Computed values

Within r2SCAN+rVV10, monoclinic Th₃TeO₈ (Cm) is found to have a unit cell volume of 343.0 Å³ and a number of atoms in the cell of 24.
hexagonal antiperovskite Ba₃SbN was studied in r²SCAN, where its volume of the unit cell (10 atoms) equals 333.4 Å³.
hexagonal Al₃Pt₂RhZr₃ (P-62m) was studied in r²SCAN, where its cell volume (9 atoms) equals 158.2 Å³.
hexagonal Pd₅Pt (P-6m2) was studied in PET-OMat-S (machine-learned potential), where its cell volume V (6 atoms) equals 92.41 Å³ and its volume per atom equals 15.40 Å³.
InVTe3 (P21/m) was studied in r2SCAN+rVV10, where its unit cell volume (Z = 2) equals 300.4 Å³.
Within MACE-MPA-0 (machine-learned potential), orthorhombic W₄TaTi₃ (Cmm2) is found to have a unit cell volume (Z = 2) of 262.8 Å³.
tetragonal Ru₄Fe₄Ir (I4/mmm) was studied in PET-OMat-S (machine-learned potential), where its volume of the unit cell (18 atoms) equals 222.2 Å³.
Within r²SCAN, ScHfIn2 (P4/mmm) is found to have a unit-cell volume (4 atoms) of 86.96 Å³.
tetragonal AlW₄ (I4/m) was studied in revTPSS, where its unit cell volume (Z = 2) equals 154.3 Å³.
Within r²SCAN, trigonal Nb₂N (niobium subnitride) (P-3m1) is found to have a unit-cell volume of 41.07 Å³ and a number of formula units Z of 1.
trigonal NbTa₂Sr₃O₉ (P-3m1) was studied in MACE-MPA-0 (machine-learned potential), where its unit cell volume (Z = 1) equals 202.0 Å³ and its volume per atom equals 13.47 Å³.
YGe2TaO6 (Fm-3m) was studied in MACE-MPA-0 (machine-learned potential), where its cell volume V equals 582.0 Å³ and its number of formula units Z equals 4.
monoclinic Os₂LaNa₃Si₂O₁₂ (C2) was studied in HSE, where its volume of the conventional unit cell equals 455.2 Å³, its number of atoms in the cell equals 40 and its volume per atom equals 11.38 Å³.
monoclinic TiZnAg₂S₃Te (Cm) was studied in MN15, where its unit cell volume (Z = 2) equals 374.0 Å³ and its volume per atom equals 23.37 Å³.
Within HSE, orthorhombic In₃RbI₄ (Cmmm) is found to have a cell volume V (Z = 2) of 729.7 Å³.
Within PW91, tetragonal Ag₂Sc (I4/mmm) is found to have a unit-cell volume of 112.5 Å³, a number of formula units Z of 2 and a volume per atom of 18.76 Å³.
Within r2SCAN+D3(BJ), monoclinic SnGeS₂Se₂ (C2/m) is found to have a cell volume V (12 atoms) of 279.4 Å³.
Within r²SCAN, cubic MgCu (Pm-3m) is found to have a cell volume V of 30.52 Å³, a number of atoms in the cell of 2 and a volume per atom of 15.26 Å³.
monoclinic Ta₈Ni₂O₁₅ (C2/c) was studied in r²SCAN, where its conventional cell volume equals 1115 Å³ and its number of atoms in the cell equals 100.
La2S2HF (P-6m2) was studied in HSE, where its cell volume V (Z = 1) equals 112.6 Å³ and its volume per atom equals 18.77 Å³.
monoclinic TiZr₂Se₆ (C2/m) was studied in rVV10, where its unit cell volume (Z = 2) equals 448.6 Å³.
ErTiGe (P4/nmm) was studied in LDA+U, where its unit cell volume equals 121.8 Å³, its number of atoms in the cell equals 6 and its volume per atom equals 20.30 Å³.
Sr2CoO2Cl2 (I4/mmm) was studied in r2SCAN+U+rVV10, where its unit cell volume equals 245.8 Å³ and its number of atoms in the cell equals 14.
h-Al₂Ti was studied in PET-OMAD-S (machine-learned potential), where its volume of the conventional unit cell (12 atoms) equals 186.6 Å³ and its volume per atom equals 15.55 Å³.